Calculated properties

| compound | symmetry | theory | result |
|---|---|---|---|
| La4Pt4SbAs3 | Imm2 | MACE-MPA-0 (machine-learned potential) | unit cell volume 569.5 Å³; number of formula units Z 2; volume per atom 23.73 Å³ |
| AlSi8As | R3m | r²SCAN | unit cell volume (hexagonal axes, 30 atoms) 622.8 Å³; volume per atom 20.76 Å³ |
| Mg2InSbN4 | Pmn21 | HSE06 | volume of the unit cell (Z = 2) 221.3 Å³ |
| RuNiSi4 | P4/mmm | PET-OMat-S (machine-learned potential) | unit-cell volume (Z = 1) 85.73 Å³ |
| Cs2HfClBr5 | I4mm | PBEsol | unit-cell volume (18 atoms) 617.2 Å³ |
| LuV2Ga4 | I4/mmm | r²SCAN | cell volume V 220.1 Å³; number of formula units Z 2 |
| Y3AlN | Pm-3m | N12 | unit cell volume 105.5 Å³; number of formula units Z 1 |
| Hf6C | P-31m | r²SCAN | unit cell volume 141.1 Å³; number of formula units Z 1 |
| Zr3Ru3Ir3Al2In | Imm2 | r²SCAN | cell volume V 383.1 Å³; number of atoms in the cell 24 |
| LaHfTi2Ta3N10 | Amm2 | r²SCAN | cell volume V (34 atoms) 426.0 Å³ |
| CsRbSn2F6 | Amm2 | r²SCAN | conventional cell volume 456.6 Å³; number of formula units Z 2 |
| chromium(III) selenide | P-31c | r²SCAN | unit-cell volume (Z = 4) 409.6 Å³ |
| 6H-cadmium iodide | P3m1 | r2SCAN+D3(BJ) | cell volume (9 atoms) 325.8 Å³; volume per atom 36.20 Å³ |
| calcium hafnate | R3c | LDA | unit cell volume (hexagonal axes) 369.5 Å³; number of formula units Z 6 |
| ordered MgSe0.2S0.6Te0.2 | Cm | PET-OMAD-S (machine-learned potential) | volume of the conventional unit cell (20 atoms) 393.4 Å³ |
| NbRh2Al3 | P4/mmm | r²SCAN | cell volume 86.10 Å³; number of formula units Z 1 |
| Sc2FeCo | P4/mmm | PBEsol | unit cell volume 58.20 Å³; number of formula units Z 1 |
| TiTaNbIr | F-43m | r2SCAN+SOC | unit cell volume (Z = 4) 259.0 Å³ |
| Ca4Au2O | P21/m | MACE-MPA-0 (machine-learned potential) | volume of the unit cell (14 atoms) 374.3 Å³ |
| wurtzite ZnO | P63mc | LDA | cell volume V (Z = 2) 45.49 Å³; volume per atom 11.37 Å³ |
| Li8Ba3Sr3Si4N12 | P2 | r2SCAN+rVV10 | unit cell volume 378.9 Å³; number of formula units Z 1 |
| VTaGe4 | C2/m | optB88-vdW | unit cell volume 192.3 Å³; number of formula units Z 2 |
| PbFeO3 | Pm-3m | PBEsol | volume of the unit cell 55.80 Å³; number of atoms in the cell 5 |
| La3Ga4Cl | I4/mcm | r²SCAN | cell volume (32 atoms) 767.4 Å³; volume per atom 23.98 Å³ |